Computed values

Formula	Symmetry	Case	Functional	Remark	Result
Zr₃AuCN	P-3m1	-	r2SCAN	-	formation energy -1.15 eV atom⁻¹
vertical MoSe₂/PtTeSe heterostructure of monolayers	-	-	HSE06 with r2SCAN's spin-orbit shift	-	calculated E_g(PtTeSe) 1.13 eV; calculated E_g(MoSe₂) 1.79 eV
BaZrO₃	I4/mcm	O interstitial (Oᵢ)	r2SCAN with HSE06 band edges	further charges may be stable	zero-phonon line for hole capture in charge state -2 2.39 eV; lattice relaxation energy for hole capture by the -2 charge state 1.37 eV; peak photon energy emitted if hole capture by the -2 charge state is radiative 1.02 eV; emission FWHM at 300 K for hole capture in charge state -2 0.69 eV
LaAuZn11	C2/m	-	r2SCAN	-	interband ε_2 at 0.5 eV 103; interband ε_2 at 0.75 eV 67; interband ε_2 at 1 eV 45; interband ε_2 at 1.25 eV 41; interband ε_2 at 1.5 eV 36; interband ε_2 at 2 eV 32